DFT results

r²SCAN+rVV10 gives C18H18AuN6NaO2S6 in P-1 a cell volume V (Z = 1) of 610.5 Å³.
r²SCAN predicts that Fe₅O₈ in F-43m has a cell volume V (52 atoms) of 576.7 Å³.